DFT results

RbCdGeP2 in No. 2 by r²SCAN+rVV10 → Ge–P nearest-neighbor distance 2.34 Å, Cd–P nearest-neighbor distance 2.54 Å, Rb–P nearest-neighbor distance 3.33 Å
Ba3SrCa in No. 63 by DFT-r2SCAN → Ba–Ca nearest-neighbor distance 4.15 Å, Ba–Sr nearest-neighbor distance 4.25 Å, shortest Sr–Sr bond length 4.25 Å